A N_{O} center in wurtzite BeO was studied in the study of a defect in HSE06 (with r²SCAN's lattice and size correction), where its defect's donor level by HSE06, below the conduction-band bottom equals 8.30 eV, its defect's acceptor level by HSE06, above the valence-band top equals 2.71 eV and its defect's deepest level by HSE06, from the nearer band edge equals 2.71 eV.